Computed values

YMnInTe3 (Cmcm) by r2SCAN+rVV10 → electric field gradient Vzz at In -2.08 ×10²¹ V/m², In quadrupolar asymmetry parameter ηQ 0.44, absolute value of the nuclear quadrupole coupling constant of indium 38.8 MHz, highest nuclear quadrupole resonance frequency of indium 6.37 MHz
Ca3Mg2Zn2 (C2/m) by DFT (r2SCAN) → electric field gradient Vzz at Mg -0.30 ×10²¹ V/m², Mg quadrupolar asymmetry parameter ηQ 0.83, absolute value of the nuclear quadrupole coupling constant of magnesium 1.46 MHz, highest nuclear quadrupole resonance frequency of magnesium 0.398 MHz, electric field gradient Vzz at Zn -1.47 ×10²¹ V/m², Zn quadrupolar asymmetry parameter ηQ 0.92
tetragonal Sr2LaInN (P4/mmm) by r2SCAN+rVV10 → electric field gradient Vzz at Sr -11.3 ×10²¹ V/m², Sr quadrupolar asymmetry parameter ηQ 0.09, absolute value of the nuclear quadrupole coupling constant of strontium 83.2 MHz, highest nuclear quadrupole resonance frequency of strontium 13.9 MHz, electric field gradient Vzz at La -40.8 ×10²¹ V/m², La quadrupolar asymmetry parameter ηQ 0.00
orthorhombic Mg6Zn5Ga (Cmmm) by DFT (r2SCAN) → electric field gradient Vzz at Ga 0.47 ×10²¹ V/m², Ga quadrupolar asymmetry parameter ηQ 0.11, absolute value of the nuclear quadrupole coupling constant of gallium 1.96 MHz, highest nuclear quadrupole resonance frequency of gallium 0.981 MHz
trigonal EuMg5Sb4 (P-3m1) by r2SCAN+rVV10 → electric field gradient Vzz at Eu -0.44 ×10²¹ V/m², Eu quadrupolar asymmetry parameter ηQ 0.00, absolute value of the nuclear quadrupole coupling constant of europium 9.71 MHz, highest nuclear quadrupole resonance frequency of europium 2.91 MHz
Zn4(P2Se6)3 (C2/m) by r2SCAN+rVV10 → electric field gradient Vzz at Zn 2.81 ×10²¹ V/m², Zn quadrupolar asymmetry parameter ηQ 0.45, absolute value of the nuclear quadrupole coupling constant of zinc 8.30 MHz, highest nuclear quadrupole resonance frequency of zinc 2.40 MHz
ScHf2Ge2 (P4/mbm) by DFT (r2SCAN) → electric field gradient Vzz at Sc 0.14 ×10²¹ V/m², Sc quadrupolar asymmetry parameter ηQ 0.00, absolute value of the nuclear quadrupole coupling constant of scandium 0.748 MHz, highest nuclear quadrupole resonance frequency of scandium 0.160 MHz, electric field gradient Vzz at Hf 7.55 ×10²¹ V/m², Hf quadrupolar asymmetry parameter ηQ 0.34
monoclinic Ti5Nb2Mo2 (C2/m) by DFT (r2SCAN) → electric field gradient Vzz at Nb -2.82 ×10²¹ V/m², Nb quadrupolar asymmetry parameter ηQ 0.08, absolute value of the nuclear quadrupole coupling constant of niobium 21.8 MHz, highest nuclear quadrupole resonance frequency of niobium 3.63 MHz, electric field gradient Vzz at Mo 2.79 ×10²¹ V/m², Mo quadrupolar asymmetry parameter ηQ 0.40
Sc6C3S2 (C2/m) by DFT (r2SCAN) → electric field gradient Vzz at S 0.04 ×10²¹ V/m²
Ca2Cu (Pnma) by DFT (r2SCAN) → electric field gradient Vzz at Cu -1.76 ×10²¹ V/m², Cu quadrupolar asymmetry parameter ηQ 0.09, absolute value of the nuclear quadrupole coupling constant of copper 9.35 MHz, highest nuclear quadrupole resonance frequency of copper 4.68 MHz
monoclinic AgCrP2S6 (silver chromium thiophosphate) (P2/c) by r2SCAN+rVV10 → electric field gradient Vzz at Ag 3.71 ×10²¹ V/m², Ag quadrupolar asymmetry parameter ηQ 0.20, electric field gradient Vzz at Cr 1.59 ×10²¹ V/m², Cr quadrupolar asymmetry parameter ηQ 0.68, absolute value of the nuclear quadrupole coupling constant of chromium 5.75 MHz, highest nuclear quadrupole resonance frequency of chromium 3.09 MHz
triclinic Ti4Nb2Mo (P-1) by DFT (r2SCAN) → electric field gradient Vzz at Nb 4.16 ×10²¹ V/m², Nb quadrupolar asymmetry parameter ηQ 0.39, absolute value of the nuclear quadrupole coupling constant of niobium 32.2 MHz, highest nuclear quadrupole resonance frequency of niobium 5.29 MHz, electric field gradient Vzz at Mo 6.24 ×10²¹ V/m², Mo quadrupolar asymmetry parameter ηQ 0.81
HfMn5Al7 (Imm2) by DFT (r2SCAN) → electric field gradient Vzz at Hf 3.34 ×10²¹ V/m², Hf quadrupolar asymmetry parameter ηQ 0.55, absolute value of the nuclear quadrupole coupling constant of hafnium 272 MHz, highest nuclear quadrupole resonance frequency of hafnium 56.5 MHz
cubic Cs2AgRuCl6 (Fm-3m) by r2SCAN+rVV10 → electric field gradient Vzz at Cs 0.69 ×10²¹ V/m², Cs quadrupolar asymmetry parameter ηQ 0.00, absolute value of the nuclear quadrupole coupling constant of cesium 0.057 MHz, highest nuclear quadrupole resonance frequency of cesium 0.012 MHz, electric field gradient Vzz at Ag 0.191 ×10²¹ V/m², Ag quadrupolar asymmetry parameter ηQ 0.00
tetragonal Tl2SeI2Br4 (I4/m) by r2SCAN+rVV10 → electric field gradient Vzz at Tl 0.78 ×10²¹ V/m², Tl quadrupolar asymmetry parameter ηQ 0.00, electric field gradient Vzz at Se -9.59 ×10²¹ V/m², Se quadrupolar asymmetry parameter ηQ 0.00, electric field gradient Vzz at I 63.9 ×10²¹ V/m², I quadrupolar asymmetry parameter ηQ 0.00
cubic Ta6RhAu (Pm-3) by DFT (r2SCAN) → electric field gradient Vzz at Ta 13.9 ×10²¹ V/m², Ta quadrupolar asymmetry parameter ηQ 0.87, absolute value of the nuclear quadrupole coupling constant of tantalum 1066 MHz, highest nuclear quadrupole resonance frequency of tantalum 210 MHz, electric field gradient Vzz at Rh 0.00 ×10²¹ V/m², electric field gradient Vzz at Au 0.00 ×10²¹ V/m²